Calculated properties

When Ba$_3$OS$_2$ in C2/c is calculated with r2SCAN+rVV10, the electron density of states mass is 2.1 m_e, the effective density of conduction states at 300 K is 7.7e+19 per cm³, the distance to the next conduction band is 0.00 eV, the hole mass is 4.5 m_e, the hole density of states mass is 7.6 m_e and the effective density of valence states at 300 K is 5.3e+20 per cm³. We ran MACE-MPA-0 (machine-learned potential) on Nb$_8$Ni in I4/mmm and found that its lowest optical phonon at the zone centre (negative if imaginary) is 79.72 cm⁻¹.